* InTe (R3m), temperature: 300: r2SCAN+rVV10 phonon thermal conductivity κph in the direction where it is highest, from the Boltzmann equation with r2SCAN at 300 K 7.40 W/m-K, direction-averaged phonon thermal conductivity of the isotopically pure crystal at 300 K from the Boltzmann transport equation with r2SCAN 5.39 W/m-K, fractional four-phonon contribution to the inverse lifetime of heat-carrying phonons at 300 K from Boltzmann transport theory at the r2SCAN level 19.0 %, phonon mean free path at 50% cumulative lattice thermal conductivity at 300 K (BTE, r2SCAN) 90.5 nm, lattice thermal conductivity along the a axis at 300 K from the Boltzmann transport equation with r2SCAN 7.40 W/m-K, κph(300 K) parallel to b from the Peierls–Boltzmann equation at the r²SCAN level 7.40 W/m-K; vs experiment: InTe (I4/mcm): thermal conductivity = 0.5 W/(m K) (300 K, lattice part, approximate)
* γ-TaON: r2SCAN meta-GGA phonon thermal conductivity κph in the direction where it is highest, from the Boltzmann equation with r2SCAN at 300 K 12.30 W/m-K
* ReOs2GaGe4 (Pnn2), temperature: 300: r2SCAN meta-GGA phonon thermal conductivity κph in the direction where it is highest, from the Boltzmann equation with r2SCAN at 300 K 2.45 W/m-K, direction-averaged phonon thermal conductivity of the isotopically pure crystal at 300 K from the Boltzmann transport equation with r2SCAN 2.12 W/m-K, fractional four-phonon contribution to the inverse lifetime of heat-carrying phonons at 300 K from Boltzmann transport theory at the r2SCAN level 6.8 %, phonon mean free path at 50% cumulative lattice thermal conductivity at 300 K (BTE, r2SCAN) 25.5 nm, lattice thermal conductivity along the a axis at 300 K from the Boltzmann transport equation with r2SCAN 2.21 W/m-K, κph(300 K) parallel to b from the Peierls–Boltzmann equation at the r²SCAN level 2.45 W/m-K
* In4Ga3N7 (P31), temperature: 300: r2SCAN meta-GGA phonon thermal conductivity κph in the direction where it is highest, from the Boltzmann equation with r2SCAN at 300 K 37.81 W/m-K, direction-averaged phonon thermal conductivity of the isotopically pure crystal at 300 K from the Boltzmann transport equation with r2SCAN 37.68 W/m-K, fractional four-phonon contribution to the inverse lifetime of heat-carrying phonons at 300 K from Boltzmann transport theory at the r2SCAN level 3.4 %, phonon mean free path at 50% cumulative lattice thermal conductivity at 300 K (BTE, r2SCAN) 403.8 nm, lattice thermal conductivity along the a axis at 300 K from the Boltzmann transport equation with r2SCAN 36.75 W/m-K, κph(300 K) parallel to b from the Peierls–Boltzmann equation at the r²SCAN level 36.75 W/m-K
* Rb4Cd7In3Sb13 (R3m), temperature: 300: r2SCAN+rVV10 phonon thermal conductivity κph in the direction where it is highest, from the Boltzmann equation with r2SCAN at 300 K 0.86 W/m-K, direction-averaged phonon thermal conductivity of the isotopically pure crystal at 300 K from the Boltzmann transport equation with r2SCAN 0.83 W/m-K, fractional four-phonon contribution to the inverse lifetime of heat-carrying phonons at 300 K from Boltzmann transport theory at the r2SCAN level 22.3 %, phonon mean free path at 50% cumulative lattice thermal conductivity at 300 K (BTE, r2SCAN) 41.5 nm, lattice thermal conductivity along the a axis at 300 K from the Boltzmann transport equation with r2SCAN 0.82 W/m-K, κph(300 K) parallel to b from the Peierls–Boltzmann equation at the r²SCAN level 0.82 W/m-K
* BiGeSbO6 (P312): r2SCAN meta-GGA phonon thermal conductivity κph in the direction where it is highest, from the Boltzmann equation with r2SCAN at 300 K 6.99 W/m-K
* Ge3P4 (P-43m), temperature: 300: r2SCAN meta-GGA phonon thermal conductivity κph in the direction where it is highest, from the Boltzmann equation with r2SCAN at 300 K 24.60 W/m-K, direction-averaged phonon thermal conductivity of the isotopically pure crystal at 300 K from the Boltzmann transport equation with r2SCAN 29.91 W/m-K, fractional four-phonon contribution to the inverse lifetime of heat-carrying phonons at 300 K from Boltzmann transport theory at the r2SCAN level 6.8 %, phonon mean free path at 50% cumulative lattice thermal conductivity at 300 K (BTE, r2SCAN) 104.8 nm, lattice thermal conductivity along the a axis at 300 K from the Boltzmann transport equation with r2SCAN 24.60 W/m-K, κph(300 K) parallel to b from the Peierls–Boltzmann equation at the r²SCAN level 24.60 W/m-K
* SrLa2O4 (Fd-3m): r2SCAN meta-GGA phonon thermal conductivity κph in the direction where it is highest, from the Boltzmann equation with r2SCAN at 300 K 7.95 W/m-K
* KMgBO3 (P213): r2SCAN meta-GGA phonon thermal conductivity κph in the direction where it is highest, from the Boltzmann equation with r2SCAN at 300 K 2.43 W/m-K